Ge5C3 (P-43m) by PET-OMat-S (machine-learned potential) -> conventional cell volume 117.7 Å³, number of atoms in the cell 8
RaSnCl6 (R-3) by PET-MAD-S 1.6+D3(BJ) (machine-learned potential) -> unit cell volume (hexagonal axes) 643.1 Å³, number of formula units Z 3, volume per atom 26.80 Å³